Crystal & Space group & Method & Highest piezoelectric coupling k² for thickness-shear vibration [%] \\
\hline
Ba$_2$O(O$_2$) & P4mm, #99 & r2SCAN & 0.1 \\